DFT results

PET-OMat-S (machine-learned potential) run on NaCl-type thulium mononitride finished: cell volume V (Z = 4) = 111.5 Å³
PBEsol run on AgGaSe2 (silver selenogallate) (space group Ama2, orthorhombic) finished: cell volume V = 791.5 Å³, number of formula units Z = 8, volume per atom = 24.73 Å³
r2SCAN0 run on CaIrO3-type aluminum(III) oxide finished: cell volume V (Z = 4) = 160.0 Å³
HSE06 run on Sc4Cu4Al4InSn3 (space group Immm, orthorhombic) finished: cell volume V (Z = 2) = 577.6 Å³
rSCAN run on HfTi2Ni2Si3 (space group Pm, monoclinic) finished: cell volume V (8 atoms) = 115.3 Å³
r2SCAN+rVV10 run on SnBrF (space group Cmce, orthorhombic) finished: cell volume V = 553.7 Å³, number of formula units Z = 8, volume per atom = 23.07 Å³
r2SCAN run on Ce3Cr2N6 (space group I4/mmm, tetragonal) finished: cell volume V (Z = 2) = 275.4 Å³
PET-OMat-S (machine-learned potential) run on MgHg2Se2Te (space group Cmc21, orthorhombic) finished: cell volume V (Z = 4) = 752.6 Å³
PBEsol run on IrPd8 (space group I4/mmm) finished: cell volume V = 260.5 Å³, number of formula units Z = 2, volume per atom = 14.47 Å³
r2SCAN run on YAB (YAl3(BO3)4) (space group R32) finished: cell volume V (hexagonal axes) = 539.4 Å³, number of atoms in the cell = 60
MACE-MPA-0 (machine-learned potential) run on Pb3CdTe4 (space group C2/m) finished: cell volume V (16 atoms) = 537.5 Å³, volume per atom = 33.59 Å³
r2SCAN run on BaCa2Zn2Ga2 (space group R-3m, rhombohedral) finished: cell volume V (hexagonal axes) = 563.7 Å³, number of atoms in the cell = 21
r2SCAN run on NaAu3 (space group P3m1, trigonal) finished: cell volume V = 248.9 Å³, number of formula units Z = 3
r2SCAN+SOC run on K2Cu (space group P6/mmm) finished: cell volume V (3 atoms) = 107.7 Å³
r2SCAN run on Ba4Cd3O4S3 (space group R3m, rhombohedral) finished: cell volume V (hexagonal axes, Z = 3) = 1018 Å³, volume per atom = 24.23 Å³
HSEsol run on calcite-type AlBO3 (space group R-3c) finished: cell volume V (hexagonal axes, 30 atoms) = 232.5 Å³